Br6 Cr1 Y1 (C2) | r2SCAN+U+rVV10 | monolayer total magnetic moment: 3 μB per formula unit | layer thickness z_max − z_min from atomic coordinates: 3.01 Å | interlayer spacing in the crystal: 6.23 Å | closest interlayer contact distance: 3.78 Å